DFT results

r²SCAN run on Ti3CrB4 in Pm finished: mean Bader charge (Ti) = 1.39 e, mean Bader charge (Cr) = 0.62 e, mean Bader charge (B) = -1.20 e
r²SCAN run on ScTiAg in P4/nmm finished: mean Bader charge (Sc) = 1.38 e, mean Bader charge (Ti) = -0.37 e, mean Bader charge (Ag) = -1.01 e
r²SCAN run on Ba4Zr3O10 in I4/mmm finished: mean Bader charge (Ba) = 1.56 e, mean Bader charge (Zr) = 2.63 e, mean Bader charge (O) = -1.41 e
r2SCAN+rVV10 run on Cs2BaUSe4 in P2/m finished: mean Bader charge (Cs) = 0.78 e, mean Bader charge (Ba) = 1.42 e, mean Bader charge (U) = 2.01 e, mean Bader charge (Se) = -1.25 e
r²SCAN run on Y2ScAgO in P4/mmm finished: mean Bader charge (Y) = 1.45 e, mean Bader charge (Sc) = 1.23 e, mean Bader charge (Ag) = -2.53 e, mean Bader charge (O) = -1.60 e
r2SCAN+rVV10 run on C10H18N8NiO2 in P-1 finished: mean Bader charge (Ni) = 0.95 e, mean Bader charge (C) = 0.47 e, mean Bader charge (O) = -0.55 e, mean Bader charge (N) = -0.75 e, mean Bader charge (H) = 0.08 e
r²SCAN run on Sc5MnCu4 in P4/mmm finished: mean Bader charge (Sc) = 1.46 e, mean Bader charge (Mn) = -1.22 e, mean Bader charge (Cu) = -1.51 e
r2SCAN+U run on CsCrTiF6 in C2 finished: mean Bader charge (Cs) = 0.95 e, mean Bader charge (Cr) = 1.62 e, mean Bader charge (Ti) = 2.20 e, mean Bader charge (F) = -0.79 e
r2SCAN+U run on Mn2GaCrO6 in P1 finished: mean Bader charge (Mn) = 1.83 e, mean Bader charge (Ga) = 1.99 e, mean Bader charge (Cr) = 1.88 e, mean Bader charge (O) = -1.26 e
r2SCAN+rVV10 run on 2H-WSe2 in P6_3/mmc finished: mean Bader charge (W) = 1.17 e, mean Bader charge (Se) = -0.59 e
r²SCAN run on MnGe in P213 finished: mean Bader charge (Mn) = 0.47 e, mean Bader charge (Ge) = -0.47 e
r²SCAN run on Mg4Pt3Au in R-3m finished: mean Bader charge (Mg) = 1.63 e, mean Bader charge (Pt) = -1.72 e, mean Bader charge (Au) = -1.38 e
r²SCAN run on ScPdAl in P-62m finished: mean Bader charge (Sc) = 1.58 e, mean Bader charge (Pd) = -2.44 e, mean Bader charge (Al) = 0.85 e
r2SCAN+rVV10 run on Li2Pb2US6 in C2/m finished: mean Bader charge (Li) = 0.90 e, mean Bader charge (Pb) = 1.10 e, mean Bader charge (U) = 2.16 e, mean Bader charge (S) = -1.03 e
r²SCAN run on Zr6As2O in C2/m finished: mean Bader charge (Zr) = 0.88 e, mean Bader charge (As) = -1.88 e, mean Bader charge (O) = -1.48 e
r2SCAN+U run on CrP3O9 in C2/c finished: mean Bader charge (Cr) = 2.05 e, mean Bader charge (P) = 3.92 e, mean Bader charge (O) = -1.54 e
r2SCAN+U run on GaCrTaO6 in P4_2nm finished: mean Bader charge (Ga) = 2.05 e, mean Bader charge (Cr) = 2.13 e, mean Bader charge (Ta) = 3.06 e, mean Bader charge (O) = -1.21 e
r²SCAN run on V4Ru5Cu in P4/mmm finished: mean Bader charge (V) = 1.15 e, mean Bader charge (Ru) = -0.91 e, mean Bader charge (Cu) = -0.03 e
r2SCAN+rVV10 run on C14H24Cu2O22 in P-1 finished: mean Bader charge (Cu) = 1.29 e, mean Bader charge (H) = 0.55 e, mean Bader charge (C) = 0.80 e, mean Bader charge (O) = -1.22 e
r²SCAN run on ordered Hf0.25Zr0.75 in Imm2 finished: mean Bader charge (Hf) = -0.53 e
r²SCAN run on Y3Pt7Cu2 in R-3m finished: mean Bader charge (Y) = 1.82 e, mean Bader charge (Pt) = -0.81 e, mean Bader charge (Cu) = 0.11 e
r²SCAN run on Y2Fe3Rh in P6_3/mmc finished: mean Bader charge (Y) = 1.48 e, mean Bader charge (Fe) = -0.45 e, mean Bader charge (Rh) = -1.59 e
r2SCAN+U run on TlCuPuBr5 in C2/c finished: mean Bader charge (Tl) = 0.74 e, mean Bader charge (Cu) = 0.58 e, mean Bader charge (Pu) = 1.93 e, mean Bader charge (Br) = -0.65 e
r²SCAN run on Ni12IrGe3 in P4/mmm finished: mean Bader charge (Ni) = 0.00 e, mean Bader charge (Ir) = -0.51 e, mean Bader charge (Ge) = 0.18 e